## Ta2NbCo6Ga3 in Immm
MACE-MPA-0 (machine-learned potential) results
volume of the unit cell: 312.7 Å³
number of formula units Z: 2

## ZrSe2 in Fd-3m
PET-OMAD-S (machine-learned potential) results
unit cell volume (48 atoms): 1190 Å³

## CsScCl4 (cesium scandium chloride) in P4_2/nmc
DFT-PBEsol results
cell volume (Z = 2): 447.0 Å³

## BiAuF6 (bismuth gold fluoride) in C2/c
DFT-r2SCAN results
unit cell volume: 481.6 Å³
number of formula units Z: 4

## BaCd2O3 (barium cadmium oxide) in P-3m1
LAK results
volume of the unit cell: 96.29 Å³
number of atoms in the cell: 6

## In2O3 (indium oxide) in P-3m1
LDA+U results
cell volume: 59.88 Å³
number of atoms in the cell: 5

## Ti2Si3C5 in P3m1
MACE-MPA-0 (machine-learned potential) results
cell volume V: 115.7 Å³
number of formula units Z: 1

## ScAlN2 (scandium aluminum nitride) in P3m1
DFT-PBEsol results
conventional cell volume: 98.15 Å³
number of formula units Z: 2

## Ba-Rh-In compound BaRhIn4 in Pmma
DFT-r2SCAN results
cell volume V (Z = 2): 307.3 Å³

## LiSc in P4/nmm
MACE-MPA-0 (machine-learned potential) results
unit-cell volume: 178.5 Å³
number of atoms in the cell: 8

## La-Sc-In compound LaScIn2 in Fm-3m
DFT-r2SCAN results
cell volume V (Z = 4): 428.5 Å³
volume per atom: 26.78 Å³

## Pd-Au-Sn compound PdAuSn in R3m
DFT-r2SCAN results
cell volume V (hexagonal axes): 185.4 Å³
number of formula units Z: 3
volume per atom: 20.60 Å³

## Ni-Au compound NiAu4 in R-3m
DFT-r2SCAN results
unit cell volume (hexagonal axes, 15 atoms): 246.2 Å³

## Mg-La-Ag compound Mg2La3Ag in P4/mmm
MS0 results
unit-cell volume (Z = 1): 177.2 Å³

## Ti2VSnSe8 in P-3m1
PBE+D3(BJ) results
volume of the conventional unit cell: 258.1 Å³
number of atoms in the cell: 12
volume per atom: 21.51 Å³

## Mg-Ga compound MgGa2 in P-62m
DFT-r2SCAN results
volume of the unit cell (9 atoms): 164.9 Å³

## CePO4 in P2_1/c
r2SCAN+rVV10 results
cell volume V: 298.6 Å³
number of formula units Z: 4

## Ba2CuTi2F14 (barium copper titanium fluoride) in C2/c
DFT-r2SCAN results
volume of the unit cell (Z = 4): 1103 Å³

## CdZnTe2 in P-3m1
DFT (LDA) results
volume of the unit cell: 228.9 Å³
number of formula units Z: 2
volume per atom: 28.61 Å³

## HfGe2TiO8 in Pmm2
PBE+D3(BJ) results
unit-cell volume (12 atoms): 134.2 Å³

## rhombohedral Ni3Se2 in R32
DFT-PBEsol results
cell volume (hexagonal axes, Z = 3): 217.4 Å³

## Sc2Pt2Ga in Immm
DFT-PBEsol results
unit cell volume (Z = 2): 178.1 Å³

## YCd2Si2 (yttrium cadmium silicide) in P-3m1
DFT (LDA) results
volume of the conventional unit cell (5 atoms): 105.5 Å³
volume per atom: 21.10 Å³

## Mg6In2N (magnesium indium nitride) in Fm-3m
PET-OMat-S (machine-learned potential) results
unit cell volume: 708.1 Å³
number of atoms in the cell: 36

## hexagonal ReB2 in P63/mmc
DFT-HSE06 results
volume of the unit cell (6 atoms): 53.82 Å³

## Li2Na2TlRb3Te4 in Fmm2
PET-OMat-S (machine-learned potential) results
volume of the conventional unit cell: 1673 Å³
number of atoms in the cell: 48

## hexagonal GaP
GFN1-xTB (tight binding) results
conventional cell volume (4 atoms): 90.12 Å³

## AgIn3As2S2 in P-4m2
DFT-r2SCAN results
unit cell volume (8 atoms): 212.2 Å³

## Sr3CdF8 (strontium cadmium fluoride) in Pm-3m
r2SCAN+rVV10 results
cell volume V (12 atoms): 181.7 Å³
volume per atom: 15.14 Å³

## Zn2Ge2PAs3 in C2
DFT-PBEsol results
unit cell volume (32 atoms): 695.0 Å³

## Ba-Sr-Hg-Bi compound Ba3SrHg2Bi4 in Cm
MACE-MPA-0 (machine-learned potential) results
volume of the conventional unit cell: 804.6 Å³
number of formula units Z: 2

## Np4As3P in Im-3m
DFT-r2SCAN results
cell volume V: 359.3 Å³
number of formula units Z: 2
volume per atom: 22.46 Å³